First-principles data

CaLa2GeN in P4/mmm, No. 123 by r2SCAN => reflectivity (450 nm) 43 %, reflectivity (550 nm) 39 %, reflectivity (633 nm) 38 %, reflectivity (650 nm) 37 %
TaNbWMo in F-43m by HSE06 (remark: doubtful: it includes the strain energy of another functional's geometry) => formation energy from the elements -0.12 eV per atom
tetragonal MgSiAs2(110)/tetragonal AgAlSe2(110) heterojunction, coincidence cell 2 by r2SCAN+rVV10 with HSE06 band edges (remark: this method missed its lab check) => valence band offset of the film with respect to the substrate 0.65 eV, conduction band offset of the film with respect to the substrate 0.09 eV
Cs2AgCl7 in I4/mmm, No. 139 by r2SCAN+rVV10 => rigidity modulus 8.1 GPa, elastic modulus (E) 21.3 GPa, Poisson's ratio ν 0.31, calculated density 3.46 g/cc, inverse volume compressibility 18.8 GPa, universal anisotropy index (5G_V/GR + KV/KR − 6) 3.7
Li5BrO6 in C2/m, No. 12 by r2SCAN => electron effective mass at 2° from [101] 0.66 m0, electron mass parallel to the b-axis 0.96 m0, electron effective mass at 2° from [10−1] 1.6 m0
MgCr2SnSe6 in R3, No. 146, at 300 K by r2SCAN => cubic anharmonic force as a percentage of the harmonic force at classical thermal displacements 18, percentage contribution of four-phonon processes to the scattering of heat-carrying phonons 4, percent of lattice heat conduction due to interband phonon tunneling 3
AgSbP2S6 in P-1, No. 2 by r2SCAN+rVV10 => DOS effective mass m*_DOS (holes) 3.2 m0, NV (300 K) 1.5e+20 cm⁻³, energy offset between the first and second valence bands 0.34 eV
ZrCuGeAs(100) slab in P4/nmm, No. 129, ZrCuGeAs termination above ZrCuGeAs by r2SCAN => mean in-plane tensile surface stress 1.1 N/m
Hf2Rh3Ir3 in Pmmm, No. 47 by r2SCAN => PDOS(EF) of hafnium 5d orbitals per eV per atom of Hf 0.39, PDOS(EF) of rhodium 4d orbitals per eV per atom of Rh 0.62, PDOS(EF) of iridium 5d orbitals per eV per atom of Ir 0.74
KCuTiS3 in P21/m by r2SCAN => convex hull distance ΔE_hull 0.0 meV atom⁻¹, E_coh per atom 4.35 eV per atom, calculated density 3.30 g/cc
Ni3RhGe2 in Pmc21, No. 26 by r2SCAN => number of electrons in occupied 3d states per Ni atom 8.9, centre of gravity of the occupied Ni 3d states with respect to the Fermi energy -2.00 eV, number of electrons in occupied 4d states per Rh atom 8.4, centre of gravity of the occupied Rh 4d states with respect to the Fermi energy -2.87 eV, number of electrons in occupied 4s states per Ge atom 1.4, centre of gravity of the occupied Ge 4s states with respect to the Fermi energy -9.98 eV
ytterbium dibromide in Pbca, No. 61 by r2SCAN and r2SCAN+rVV10 => high-frequency dielectric constant 4.19, ionic contribution to the dielectric constant 4.12, optical index n 2.05, refractive index anisotropy (Δn) 0.024, R (below Eg) 0.118, electronic dipole polarizability 10.5 Å³ per formula unit
tetragonal Fe2B(101) on tetragonal BaTe2(112) by r2SCAN+rVV10 => closest atomic contact across the interface 2.50 Å, interfacial dipole 0.68 eV
double perovskite Gd2ZnTiO6, at 600 K by r2SCAN => phonon thermal conductivity in the a direction inside one 100 nm grain 1.8 W m-1 K-1, intragrain lattice thermal conductivity along b for a grain size of 100 nm 1.7 W m-1 K-1, grain-interior phonon thermal conductivity parallel to c at 100 nm grain size 1.8 W m-1 K-1
Cs3AuGe4 in Pmmn by HSE06 + spin-orbit coupling => undoped electrical conductivity over relaxation time at 600 K 8.2e-05 ×10¹⁸ per Ω m s, undoped electrical conductivity over relaxation time at 900 K 0.0079 ×10¹⁸ per Ω m s
Zn3BeS4 in P-43m by r2SCAN => Fröhlich α (electrons) 0.582, electron polaron binding energy 28 meV, polaronic electron mass 0.28 m0, αh 1.13, polaron binding energy for holes 55 meV, hole-polaron mass m_pol 1.2 m0
MoO2 in R3m, Se substituting for O (site 1 of 2), 1 in 24 by HSE06+D3(BJ) => calculated largest gap near EF 1.219 eV, calculated ε(lowest unoccupied) − ε(highest occupied) 1.219 eV
Pd6PtAu2 in C2/m, No. 12 by r2SCAN => volume 15.5 Å3/atom
CaBi in P63/mmc, No. 194, +0.8% biaxial strain in the (0001) plane by r2SCAN+SOC => density of states N(E) averaged over approximately EF ± 0.2 eV 0.319 states/eV per atom, average Fermi velocity 7.617 10⁵ m/s, half-trace of the in-plane stress tensor (compression negative) 0.626 GPa
Y3Sb in P42/n, No. 86 by r2SCAN+rVV10 => formation energy from the elements -0.73 eV per atom
Y2MgIr5B2 in P4/mbm, No. 127 by r2SCAN => bare plasma frequency ωpl 3.48 eV, RMS Fermi velocity 4.75 ×10⁵ m/s, resistivity–mean free path product (ρλ) 21.3 ×10⁻¹⁶ Ω m², ħω_p,min 3.27 eV, Drude plasma energy (maximum over directions) 3.86 eV, product of bulk resistivity and mean free path (ρ0λ) along the optimal axis 17.6 ×10⁻¹⁶ Ω m²
CaZn2Ti2O7 in Imm2, No. 44 by r2SCAN (remark: signs depend on the cell's orientation) => electronic contribution to the electro-optic coefficient r51 2.02 pm/V, electronic contribution to the electro-optic coefficient r42 2.02 pm/V, electronic contribution to the electro-optic coefficient r13 1.70 pm/V, electronic contribution to the electro-optic coefficient r23 1.88 pm/V, electronic contribution to the electro-optic coefficient r33 -0.82 pm/V
Ba6ZnGa2 in Immm, No. 71 by r2SCAN => saturation magnetization 0.006 T, spin polarization of the density of states at the Fermi level -6 %
ErHP4O12 in P21/c, No. 14 by r2SCAN => mh* (4° from c) 30 m0, hole effective mass along b 48 m0